{"formula": "monoclinic CoGeS", "sg": "No. 14", "case": "mobile holes (h⁺)", "xc": "HSE06 + SOC", "thermopower at 600 K for a doping level of 1e+18 cm⁻³ [μV/K]": 218, "thermopower at 600 K for a doping level of 1e+19 cm⁻³ [μV/K]": 344, "thermopower at 600 K for a doping level of 1e+20 cm⁻³ [μV/K]": 226, "thermopower at 600 K for a doping level of 1e+21 cm⁻³ [μV/K]": 89}
{"formula": "rhombohedral Ag₃Sc₃ZrS₈", "sg": "No. 166", "case": "mobile holes (h⁺)", "xc": "r2SCAN + SOC", "thermopower at 600 K for a doping level of 1e+18 cm⁻³ [μV/K]": 711, "thermopower at 600 K for a doping level of 1e+19 cm⁻³ [μV/K]": 513, "thermopower at 600 K for a doping level of 1e+20 cm⁻³ [μV/K]": 314, "thermopower at 600 K for a doping level of 1e+21 cm⁻³ [μV/K]": 122}
{"formula": "orthorhombic Ba₂VN₃", "sg": "No. 64", "case": "mobile holes (h⁺)", "xc": "r2SCAN + SOC", "thermopower at 600 K for a doping level of 1e+18 cm⁻³ [μV/K]": 690, "thermopower at 600 K for a doping level of 1e+19 cm⁻³ [μV/K]": 492, "thermopower at 600 K for a doping level of 1e+20 cm⁻³ [μV/K]": 300, "thermopower at 600 K for a doping level of 1e+21 cm⁻³ [μV/K]": 146}
{"formula": "cubic IrSbTe", "sg": "No. 198", "case": "conduction-band electrons", "xc": "HSE06 + SOC", "thermopower at 600 K for a doping level of 1e+18 cm⁻³ [μV/K]": -572, "thermopower at 600 K for a doping level of 1e+19 cm⁻³ [μV/K]": -376, "thermopower at 600 K for a doping level of 1e+20 cm⁻³ [μV/K]": -194, "thermopower at 600 K for a doping level of 1e+21 cm⁻³ [μV/K]": -96}